{"compound": "HgSbF6", "space_group": "P-1, no. 2", "method": "r2SCAN+rVV10", "calculated smallest direct band-gap energy E_g,dir [eV]": 0.79}